First-principles data

KAlZr$_2$O$_6$ in Amm2, no. 38 / SevenNet-l3i5 (machine-learned potential) / conventional cell volume 377.1 Å³ / number of formula units Z 2
ScNb$_3$ in P2/m, no. 10 / MACE-MPA-0 (machine-learned potential) / conventional cell volume 76.10 Å³ / number of atoms in the cell 4
Ti$_2$SbN in P6$_3$/mmc, no. 194 / DFT-r2SCAN / conventional cell volume (Z = 2) 116.0 Å³
KLa$_3$Eu$_2$ in P$\bar{3}$m1, no. 164 / r2SCAN+rVV10 / conventional cell volume 251.7 Å³ / number of formula units Z 1 / volume per atom 41.95 Å³
PbGe$_3$SSe$_3$ in Cm, no. 8 / vdW-DF2 / conventional cell volume (16 atoms) 460.0 Å³ / volume per atom 28.75 Å³
Ir$_4$P$_4$TeSe$_3$ in R3, no. 146 / DFT-r2SCAN / conventional cell volume (hexagonal axes, 36 atoms) 614.3 Å³
ScAl2P3 in P-6m2 / PET-MAD-S 1.6 (machine-learned potential) / conventional cell volume (Z = 1) 103.0 Å³
PbCaO2 in Pmma / DFT-PBE / conventional cell volume 134.1 Å³ / number of atoms in the cell 8
U$_2$Co$_3$Ge in P6$_3$/mmc, no. 194 / DFT-r2SCAN / conventional cell volume 174.5 Å³ / number of formula units Z 2
Ga$_3$Al$_2$P$_2$Sb$_3$ in Cm, no. 8 / WC / conventional cell volume 507.7 Å³ / number of atoms in the cell 20 / volume per atom 25.38 Å³
YLiSi in P$\bar{6}$2m, no. 189 / PET-OMAD-S (machine-learned potential) / conventional cell volume (Z = 3) 174.9 Å³ / volume per atom 19.43 Å³
Ba$_2$LiAg$_3$Al$_4$ in P$\bar{4}$m2, no. 115 / DFT-r2SCAN / conventional cell volume 237.2 Å³ / number of formula units Z 1
ordered GaAs$_{0.5}$Sb$_{0.5}$ in P3m1, no. 156 / PET-OMAD-S+D3(BJ) (machine-learned potential) / conventional cell volume 98.66 Å³ / number of atoms in the cell 4
Ag$_2$Al$_2$S$_3$Te in C2, no. 5 / MS-PBEl / conventional cell volume 379.5 Å³ / number of atoms in the cell 16
Re$_3$S$_2$I$_2$Br$_3$ in I4, no. 79 / DFT-PBE / conventional cell volume 1466 Å³ / number of formula units Z 4
CoCu in P3m1, no. 156 / DFT-r2SCAN / conventional cell volume 88.88 Å³ / number of formula units Z 4